Computed values

r2SCAN+rVV10 predicts that C₄H₁₆Cl₂CuN₄O₈ (space group P-1) has a total magnetic moment per formula unit of 1.00 μB.
r2SCAN+rVV10 predicts that W₃F₁₆ (space group P-1) has a total magnetic moment per formula unit of 0.00 μB.